{"compound": "Lu₃FeSb", "space_group": "P4/mmm, No. 123", "system": "on the lattice of La3FeSb", "method": "HSE06", "electronic density of states near the Fermi level (within about 0.2 eV) [states/eV per atom]": 0.902}
{"compound": "double perovskite Ca₂MgTeO₆", "method": "r2SCAN", "low-frequency dielectric constant": 12.7}
{"compound": "Ca₃LaGe₂", "space_group": "Pmc2₁, No. 26", "method": "PBEsol", "modulus of rigidity [GPa]": 21, "Young's modulus [GPa]": 53}
{"compound": "VB4", "space_group": "Immm", "method": "PBEsol", "remark": "without LO-TO splitting", "highest optical phonon frequency at Γ [cm⁻¹]": 886}